| crystal | space group | theory | result |
|---|---|---|---|
| cubic KRb2AsBr6 | Fm-3m | r2SCAN+rVV10 | V_zz(Rb) 0.00 ×10²¹ V/m²; V_zz(K) 0.00 ×10²¹ V/m²; V_zz(As) 0.00 ×10²¹ V/m²; V_zz(Br) 27.2 ×10²¹ V/m²; quadrupole asymmetry parameter for bromine 0.00; absolute value of the nuclear quadrupole coupling constant of bromine 203 MHz |
| rhombohedral GaPdMgSr | R3m | r2SCAN | V_zz(Sr) -7.85 ×10²¹ V/m²; quadrupole asymmetry parameter for strontium 0.00; absolute value of the nuclear quadrupole coupling constant of strontium 57.9 MHz; highest nuclear quadrupole resonance frequency of strontium 9.65 MHz; V_zz(Mg) 3.46 ×10²¹ V/m²; quadrupole asymmetry parameter for magnesium 0.00 |
| C4H5CdN2O4P | P21/c | r2SCAN+rVV10 | V_zz(Cd) 4.47 ×10²¹ V/m²; quadrupole asymmetry parameter for cadmium 0.81; V_zz(P) 1.74 ×10²¹ V/m²; quadrupole asymmetry parameter for phosphorus 0.45 |
| ThVO4Br | C2/m | r2SCAN | V_zz(Th) 10.5 ×10²¹ V/m²; quadrupole asymmetry parameter for thorium 0.80; absolute value of the nuclear quadrupole coupling constant of thorium 792 MHz; highest nuclear quadrupole resonance frequency of thorium 217 MHz; V_zz(V) 5.34 ×10²¹ V/m²; quadrupole asymmetry parameter for vanadium 0.14 |
| Co4InGe6 | I-42m | r2SCAN | V_zz(Co) -1.96 ×10²¹ V/m²; quadrupole asymmetry parameter for cobalt 0.48; absolute value of the nuclear quadrupole coupling constant of cobalt 19.9 MHz; highest nuclear quadrupole resonance frequency of cobalt 4.17 MHz; V_zz(In) 12.4 ×10²¹ V/m²; quadrupole asymmetry parameter for indium 0.00 |
| tetragonal AlGaZn2Ba | I-4m2 | r2SCAN | V_zz(Al) -2.05 ×10²¹ V/m²; quadrupole asymmetry parameter for aluminum 0.00; absolute value of the nuclear quadrupole coupling constant of aluminum 7.27 MHz; highest nuclear quadrupole resonance frequency of aluminum 2.18 MHz |
| orthorhombic RhNi2Hf3 | Cmmm | r2SCAN | V_zz(Ni) 0.37 ×10²¹ V/m²; quadrupole asymmetry parameter for nickel 0.49; absolute value of the nuclear quadrupole coupling constant of nickel 1.44 MHz; highest nuclear quadrupole resonance frequency of nickel 0.749 MHz; V_zz(Rh) -6.20 ×10²¹ V/m²; quadrupole asymmetry parameter for rhodium 0.11 |
| monoclinic FeCoS4 | P21/c | r2SCAN | V_zz(Co) -2.81 ×10²¹ V/m²; quadrupole asymmetry parameter for cobalt 0.55; absolute value of the nuclear quadrupole coupling constant of cobalt 28.5 MHz; highest nuclear quadrupole resonance frequency of cobalt 5.91 MHz; V_zz(Fe) -2.85 ×10²¹ V/m²; quadrupole asymmetry parameter for iron 0.36 |
| Ba2RhCuGa6 | R-3m | r2SCAN | V_zz(Ba) -10.5 ×10²¹ V/m²; quadrupole asymmetry parameter for barium 0.00; absolute value of the nuclear quadrupole coupling constant of barium 59.9 MHz; highest nuclear quadrupole resonance frequency of barium 30.0 MHz; V_zz(Rh) 1.70 ×10²¹ V/m²; quadrupole asymmetry parameter for rhodium 0.01 |
| LiCo2TeO6 | P1 | r2SCAN+U | V_zz(Li) 0.113 ×10²¹ V/m²; quadrupole asymmetry parameter for lithium 0.42; absolute value of the nuclear quadrupole coupling constant of lithium 0.109 MHz; highest nuclear quadrupole resonance frequency of lithium 0.056 MHz; V_zz(Te) 2.43 ×10²¹ V/m²; quadrupole asymmetry parameter for tellurium 0.99 |
| monoclinic Rh6Ni2Mo | C2/m | r2SCAN | V_zz(Mo) 0.52 ×10²¹ V/m²; quadrupole asymmetry parameter for molybdenum 0.69; absolute value of the nuclear quadrupole coupling constant of molybdenum 0.278 MHz; highest nuclear quadrupole resonance frequency of molybdenum 0.077 MHz; V_zz(Ni) 0.30 ×10²¹ V/m²; quadrupole asymmetry parameter for nickel 0.93 |
| monoclinic CoRb2I4 | P21/m | r2SCAN+U+rVV10 | V_zz(Co) 0.78 ×10²¹ V/m²; quadrupole asymmetry parameter for cobalt 0.71; absolute value of the nuclear quadrupole coupling constant of cobalt 7.87 MHz; highest nuclear quadrupole resonance frequency of cobalt 1.60 MHz |